LAK predicts that hexagonal Co<sub>2</sub>Sn in P6<sub>3</sub>/mmc (remark: another spin order may be lower) has a net magnetic moment per formula unit of 2.99 μB.
TASK predicts that trigonal Ta<sub>2</sub>Re<sub>2</sub>STe<sub>7</sub> in P3m1 has a total magnetic moment per formula unit of 0.06 μB.
r2SCAN+rVV10 predicts that tetragonal HoFeB in P4/nmm (remark: 4f moments left out; the magnetic order is undecided) has a magnetic moment of 1.65 μB per formula unit.
r2SCAN gives Ti4NbPd3 in P4/mmm a total magnetic moment per formula unit of 0.00 μB.
r2SCAN+rVV10 predicts that TiSe3 in Pmmn has a total spin moment per formula unit of 0.00 μB.
r2SCAN gives orthorhombic TbPdGe<sub>2</sub> in Immm (remark: 4f moments left out) a magnetic moment per formula unit of 0.00 μB.
PBEsol predicts that orthorhombic Ti<sub>3</sub>CSb in Cmcm has a magnetic moment of 0.00 μB per formula unit.
r2SCAN predicts that tetragonal Cs<sub>3</sub>Cd<sub>4</sub>As<sub>4</sub> in I4/mmm has a total spin moment of 0.00 μB per formula unit.
r2SCAN+rVV10 predicts that W2SCl2 in Cmcm has a total magnetic moment of 0.00 μB/formula unit.
rVV10 predicts that orthorhombic MnCrAl<sub>2</sub>O<sub>4</sub>Cl<sub>4</sub> in Fmm2 (remark: another spin order may be lower) has a net magnetic moment of 7.00 μB/formula unit.
PBEsol predicts that tetragonal Cs<sub>2</sub>BaZn<sub>4</sub>Ga<sub>4</sub>Sb<sub>8</sub>O<sub>32</sub> in P-4 has a total spin moment of 0.00 μB per formula unit.
LDA predicts that MoWFe2Ga4Ge4 in I-42m (remark: another spin order may be lower) has a magnetic moment per formula unit of 4.19 μB.
r2SCAN gives orthorhombic HgP<sub>2</sub>Cr<sub>2</sub>O<sub>8</sub> in Fddd a magnetic moment of 0.00 μB/formula unit.
r2SCAN+rVV10 gives hexagonal MgPtH in P-6m2 a magnetic moment of 0.00 μB/formula unit.
r2SCAN+rVV10 gives monoclinic Fe<sub>2</sub>SiGe in P2<sub>1</sub> (remark: other calculations of this phase find no net moment) a total spin moment of 2.39 μB per formula unit.
r2SCAN gives hexagonal NaSrCu<sub>2</sub>P<sub>2</sub> in P6<sub>3</sub>/mmc a net magnetic moment of 0.00 μB/formula unit.